Calculated properties

1. CuAs2O4 (P42/mbc): r2SCAN meta-GGA static bulk modulus 30 GPa, heat capacity at constant pressure at 300 K 137.2 J/(mol K), specific heat at 300 K 0.495 J/(g K)
2. hexagonal GST124 (GeSb2Te4): r2SCAN+rVV10 static bulk modulus 34 GPa, bulk modulus at 0 K 33 GPa, bulk modulus at 300 K 28 GPa, heat capacity at constant pressure at 300 K 176.4 J/(mol K), specific heat at 300 K 0.214 J/(g K)